Simulation summary

With r2SCAN + SOC, we obtain for holes in Ba2InAlO5 (P63/mmc) a (PF/τ)_max (300 K) of 18 ×10¹⁰ W/(m K² s), a (PF/τ)_max (600 K) of 31 ×10¹⁰ W/(m K² s) and a (PF/τ)_max (900 K) of 35 ×10¹⁰ W/(m K² s).

Calculations on RbFeP3O9 (P1) with r2SCAN+U yield an energy above the convex hull of 0.0 meV atom⁻¹ and a volumetric mass density of 2.81 g/cm^3.

With r2SCAN + SOC, we obtain for free holes in AgZnPS4 (Pna21) a thermopower at 600 K for a doping level of 1e+18 cm⁻³ of 684 μV K⁻¹, a thermopower at 600 K for a doping level of 1e+19 cm⁻³ of 486 μV K⁻¹, a thermopower at 600 K for a doping level of 1e+20 cm⁻³ of 295 μV K⁻¹ and a thermopower at 600 K for a doping level of 1e+21 cm⁻³ of 130 μV K⁻¹.

With r2SCAN meta-GGA, we obtain for the Cu-Au-Zn compound Cu3Au3Zn2 (Immm) a cell volume per atom of 14.3 Å³ per atom.

With r2SCAN meta-GGA, we obtain for thallium rhodium fluoride (TlRhF5) (C2/c) an electron effective mass mn* (density of states) of 21 m_e, a CB effective density of states at room temperature of 2.4e+21 cm^-3, a gap to the next-higher conduction band in the same spin channel of 0.00 eV, an effective mass (holes) of 10 m_e, a hole density-of-states effective mass of 19 m_e and an effective density of states at the valence band edge at room temperature of 2e+21 cm^-3.

Calculations on potassium ruthenium oxide (K3RuO3) (P42/mnm) with r2SCAN meta-GGA yield a formation energy of -1.39 eV atom⁻¹.

With r2SCAN meta-GGA, we obtain for the Ba-In-Ga compound Ba3In2Ga2 (Immm) a net magnetization of 0.00 μB/atom.

Calculations on Pt_{Ag} in yttrium ruthenium silver carbide (Y2RuAgC) (P4/mmm) (1 of 6 replaced) with GGA-PBEsol yield a substitutional energy of -1.03 eV.

With r2SCAN+U, we obtain for zinc cobalt iron oxide (Zn3Co2Fe12O24) (Imm2) a cell volume per atom of 11.0 Å³ per atom.

With r2SCAN with HSE06 band edges, we obtain for Be_{B} in Mg2B2O5 (P-1) (2i position, fractional coordinates 0.16, 0.12, 0.83) (remark: further charges may be stable) a (0/-) thermodynamic transition level above the valence band edge of 2.24 eV and a (0/-) thermodynamic transition level below the conduction band edge of 4.94 eV.

With r2SCAN with HSE06 band edges, we obtain for Co_{Zr} in calcium yttrium zirconium oxide (CaY2ZrO6) (R3) (remark: further charges may be stable) an E_ZPL (hole capture, initial charge -2) of 3.18 eV, a Franck-Condon shift dFC for capture of a hole by a center of charge -2 of 1.04 eV, an average phonon energy for hole capture in charge state -2 of 54 meV, a lower bound on the HR factor for hole capture at charge -2 of 19.1 and an emission peak energy for radiative hole capture in charge state -2 of 2.14 eV.

With r2SCAN+rVV10, we obtain for Ba3Sr3Sb4As2 (P-62m) an electron effective mass mn* (density of states) of 0.49 m_e, a CB effective density of states at room temperature of 8.6e+18 cm^-3, a ΔE to next CB of 0.20 eV, an effective mass (holes) of 0.67 m_e, a hole density-of-states effective mass of 1.1 m_e and an effective density of states at the valence band edge at room temperature of 2.8e+19 cm^-3.

Calculations on free holes in copper zinc aluminum sulfide (CuZn2AlS4) (I-42m) with HSE06 + SOC yield a (PF/τ)_max (300 K) of 18 ×10¹⁰ W/(m K² s), a (PF/τ)_max (600 K) of 46 ×10¹⁰ W/(m K² s) and a (PF/τ)_max (900 K) of 63 ×10¹⁰ W/(m K² s).

With r2SCAN+rVV10, we obtain for CuC10N2H6I4Cl2 (P-1) a magnitude of ms(Cu) with SOC of 0.57 μB and a total spin magnetic moment with spin-orbit coupling of 1.00 μB per formula unit.

With r2SCAN+rVV10, we obtain for thorium telluride (ThTe4) (I222) a formation energy of -0.76 eV atom⁻¹.

Calculations on Ba3MnGe2O8 (P-3m1) with r2SCAN+U yield an energy above the convex hull of 4 meV atom⁻¹ and a volumetric mass density of 5.71 g/cm^3.